{"compound": "TiNbCo5Ni", "space_group": "Pmm2, orthorhombic", "method": "DFT-PBEsol", "cell volume V [Å³]": 90.82, "number of atoms in the cell": 8}
{"compound": "InGa2BSb4", "space_group": "R3m, rhombohedral", "method": "DFT (r2SCAN)", "cell volume V (hexagonal axes) [Å³]": 663.7, "number of formula units Z": 3}
{"compound": "Cs2KLuCl6", "space_group": "Fm-3m, cubic", "method": "DFT-PBE", "cell volume V (Z = 4) [Å³]": 1424}
{"compound": "CrFe5Pt", "space_group": "R3m, rhombohedral", "method": "DFT-PBEsol", "cell volume V (hexagonal axes, 21 atoms) [Å³]": 247.3, "volume per atom [Å³]": 11.77}